Calculated properties

Calculations on ScAl2Si (Cmcm) with HSE06 hybrid DFT (remark: without LO-TO splitting) yield a highest Γ-point phonon frequency of 365 cm-1.